Simulation summary

WSeTe/PtSTe van der Waals heterostructure | r2SCAN+rVV10 | adhesion energy 15.86 meV/Å^2 | interface spacing 3.961 angstrom | interfacial dipole step ΔV -0.094 eV
GaSe/BiTeBr van der Waals heterostructure | r2SCAN+rVV10 | adhesion energy 10.54 meV/Å^2 | interface spacing 3.502 angstrom
PtSeS/In2Se3-tet van der Waals heterostructure | r2SCAN+rVV10 | adhesion energy 13.09 meV/Å^2 | interface spacing 3.388 angstrom | interfacial dipole step ΔV 0.12 eV
WSi2N4 on HfS2 | r2SCAN+rVV10 | adhesion energy 16.9 meV/Å^2 | interface spacing 3.32 angstrom | interfacial dipole step ΔV -0.0984 eV
WS₂/Mo₀.₂₅W₀.₇₅Te₂ van der Waals heterostructure | r2SCAN+rVV10 | adhesion energy 17.59 meV/Å^2 | interface spacing 3.657 angstrom | interfacial dipole step ΔV 0.059 eV
MoTe2 on GeH | r2SCAN+rVV10 | adhesion energy 9.88 meV/Å^2 | interface spacing 2.914 angstrom | interfacial dipole step ΔV -0.016 eV
Bi₂Te₂S/Cu₂WS₄ van der Waals heterostructure | r2SCAN+rVV10 | adhesion energy 12.74 meV/Å^2 | interface spacing 3.386 angstrom